DFT results

With LDA, we obtain for C11b Cr2Al (+0.5% [001] uniaxial strain) a computed band gap of 0.00 eV. With r²SCAN+rVV10, we obtain for ZnSiP (Cm, #8) a computed band gap of 0.00 eV.